DFT results

DFT (r2SCAN) run on W₂GaC (Cm) finished: unit-cell volume (8 atoms) = 105.0 Å³
DFT (r2SCAN) run on La₂AlGe (P2₁/m) finished: volume of the conventional unit cell (8 atoms) = 226.0 Å³
DFT-PBE run on Cr (chromium metal) (Im3̄m) (remark: doubtful) finished: volume of the unit cell (2 atoms) = 23.05 Å³, volume per atom = 11.52 Å³
PET-OMat-S (machine-learned potential) run on CoPt2In3 (P-3m1) finished: unit cell volume = 106.1 Å³, number of formula units Z = 1
DFT (r2SCAN) run on YNi (P6₃/mmc) finished: volume of the unit cell (Z = 2) = 82.56 Å³
rev-vdW-DF2 run on anti-K2NiF4-type K₄OBr₂ finished: cell volume = 431.8 Å³, number of formula units Z = 2
DFT (LDA) run on MnGe₂ (Fmmm) finished: conventional cell volume = 156.7 Å³, number of atoms in the cell = 12
DFT-PBEsol run on AlSb (aluminum antimonide) finished: cell volume V (8 atoms) = 234.7 Å³
DFT (r2SCAN) run on ZrSnTe₄ (Cmc2₁) finished: cell volume V (Z = 4) = 808.3 Å³
r2SCAN+D3(BJ)-ATM run on pyrite titania finished: conventional cell volume (Z = 4) = 114.0 Å³
DFT (r2SCAN) run on SnSiO₄ (Pmmm) finished: unit cell volume = 121.0 Å³, number of formula units Z = 2
non-SCC DFTB (tight binding) run on SiO₂ (silicon dioxide) (C222₁) finished: cell volume V = 334.5 Å³, number of atoms in the cell = 24